First-principles data

| crystal | symmetry | theory | result |
|---|---|---|---|
| Sr₂AuSb | Fm-3m, no. 225 | PBEsol+D3 | cell volume (16 atoms) 460.2 Å³ |
| In₃AlNAs₃ | Cm, no. 8 | MACE-MPA-0 (machine-learned potential) | unit cell volume 381.9 Å³; number of formula units Z 2 |
| ScInS₂ | R-3m, no. 166 | DFT-PBEsol | volume of the conventional unit cell (hexagonal axes) 259.3 Å³; number of atoms in the cell 12 |
| InScN₂ | Pna2₁, no. 33 | PET-OMAD-S (machine-learned potential) | cell volume V 236.6 Å³; number of formula units Z 4 |
| CuVO3 | Im-3 | DFT (r2SCAN) | cell volume (Z = 8) 375.3 Å³ |
| RuCo₃Si₈ | Cmmm, no. 65 | PET-OMat-S (machine-learned potential) | cell volume (24 atoms) 325.8 Å³; volume per atom 13.57 Å³ |
| Ta₃Mo₂ | I4/mmm, no. 139 | DFT-PBEsol | unit cell volume (10 atoms) 165.7 Å³ |
| Zr₆AlGaSe₂ | Amm2, no. 38 | HSE12s | conventional cell volume 422.4 Å³; number of formula units Z 2 |
| PbNb₂O₆ (lead metaniobate) | C2/m, no. 12 | DFT (LDA) | unit cell volume 258.2 Å³; number of atoms in the cell 18; volume per atom 14.35 Å³ |
| Cs2NiAs2 | Cmcm | DFT (r2SCAN) | unit cell volume 648.4 Å³; number of formula units Z 4 |
| Pb₅SnTe₆ | P-3m1, no. 164 | hybrid DFT (HSE06) | unit cell volume 410.6 Å³; number of formula units Z 1 |
| orthorhombic BaSi2 | Pnma | MACE-MPA-0+D3(BJ) (machine-learned potential) | cell volume (Z = 8) 668.0 Å³ |
| Lu₂Ru | I4/mcm, no. 140 | DFT (r2SCAN) | conventional cell volume 268.3 Å³; number of atoms in the cell 12 |
| V₅Pt | Cmmm, no. 65 | r2SCAN+rVV10 | unit cell volume 160.1 Å³; number of formula units Z 2 |
| SrMgAg₂In₂ | P-3m1, no. 164 | DFT (r2SCAN) | unit cell volume (6 atoms) 149.6 Å³; volume per atom 24.94 Å³ |
| SrZn2Ga2 | I4/mmm | DFT (r2SCAN) | unit cell volume (Z = 2) 201.2 Å³; volume per atom 20.12 Å³ |
| BSb | P4/nmm | rev-vdW-DF2 | cell volume V (Z = 2) 72.69 Å³; volume per atom 18.17 Å³ |
| FePTe | P2₁/c, no. 14 | r2SCAN+rVV10 | cell volume (12 atoms) 197.0 Å³ |
| Y6Cu4AgAu | I4/mmm | hybrid DFT (HSE06) | conventional cell volume 530.9 Å³; number of formula units Z 2 |
| GeTe (germanium telluride) | Pmn2₁, no. 31 | rVV10 | unit-cell volume 117.1 Å³; number of formula units Z 2 |
| TlSnF₆ | R-3, no. 148 | DFT (r2SCAN) | volume of the conventional unit cell (hexagonal axes) 389.5 Å³; number of atoms in the cell 24; volume per atom 16.23 Å³ |
| Cd₃O₂Cl₂ | P2₁/c, no. 14 | DFT (r2SCAN) | unit-cell volume 259.3 Å³; number of formula units Z 2 |
| Li5As | R32 | PET-MAD-S 1.6 (machine-learned potential) | volume of the conventional unit cell (hexagonal axes) 296.5 Å³; number of atoms in the cell 18 |
| C₈H₄KNO₂ (potassium phthalimide) | P2₁/c, no. 14 | r2SCAN+rVV10 | cell volume V (64 atoms) 713.6 Å³ |
| TiIr2Ga | P4/mmm | BEEF-vdW | unit cell volume (4 atoms) 59.11 Å³ |
| WVSi2 | P-6m2 | DFT (r2SCAN) | cell volume V 56.07 Å³; number of atoms in the cell 4 |
| Sr₂CuSb | Fm-3m, no. 225 | DFT-PBEsol | unit-cell volume 458.3 Å³; number of atoms in the cell 16 |
| Zr2CoNi | Fm-3m | DFT (r2SCAN) | volume of the unit cell 263.0 Å³; number of atoms in the cell 16 |
| HfCu₃S₄ | P-43m, no. 215 | hybrid DFT (HSE06) | cell volume V (Z = 1) 180.0 Å³ |
| IrCu₇ | Pmmm, no. 47 | hybrid DFT (HSE06) | cell volume V (8 atoms) 98.35 Å³ |
| RhSiAs | Pmn2₁, no. 31 | r2SCAN+rVV10 | unit cell volume 95.76 Å³; number of atoms in the cell 6; volume per atom 15.96 Å³ |
| PtZnSn₂ | P-3m1, no. 164 | DFT (LDA) | unit cell volume 80.81 Å³; number of atoms in the cell 4; volume per atom 20.20 Å³ |